DFT results

We ran r2SCAN with HSE06 band edges on an O-on-F substitution in CsSbF4 [#55] (Wyckoff site 4h, x = 0.16, y = 0.1, z = 0.5, growth conditions giving the lowest defect formation energy) and found that its formation energy with Fermi level in mid gap is 0.91 eV.

We ran r2SCAN+rVV10 on CdAlSbS [R3m] (at 600 K) and found that its lattice thermal conductivity within one 100 nm grain (a) is 2.8 W/(m K), its lattice thermal conductivity within one 100 nm grain (b) is 2.8 W/(m K) and its lattice thermal conductivity within one 100 nm grain (c) is 1.9 W/(m K).

We ran DFT (PBEsol) on Cd2Hg2S3Se [#6] (-0.75% (010) biaxial strain) (remark: doubtful: the gap is so narrow that the bands may be crossed or inverted) and found that its calculated smallest direct gap is 0.046 eV.

When Gd2Cl5 [#11] is calculated with r2SCAN+rVV10, the other spins edge below the valence band top is 3.48 eV and the other spins edge above the conduction band bottom is 0.52 eV.

When the Mg vacancy in Bi2Mg4O9 [#165] (Wyckoff 4d, x = 1/3, y = 2/3, z = 0.31, equilibrium with the decomposition phases) is calculated with r2SCAN with HSE06 band edges (remark: further charges may be stable), the formation energy with Fermi level in mid gap is 3.76 eV.

We ran r2SCAN-L on BaPt4Cd [#216] (+1% (001) biaxial strain) and found that its volume is 20.2 Å³/atom.

When EuYbSn [#194] is calculated with r2SCAN meta-GGA, the site moments (Eu) is 7.04 μB, the site moments (Yb) is -0.13 μB and the site moments (Sn) is -0.12 μB.

When TiVS3Se [#8] is calculated with r2SCAN+rVV10, the density is 3.947 g/cm³, the mean distance to the nearest neighbour is 2.399 Å, the lattice constant a is 13.14 Å, the lattice constant b is 3.350 Å, the lattice constant c is 5.838 Å and the β of the conventional cell is 116.2 °.